DFT results

According to r²SCAN+rVV10, Tl4HgTe2Se (Iba2) has a volumetric mass density of 8.97 g/cm3 and a cohesive energy (E_coh) of 2.54 eV per atom.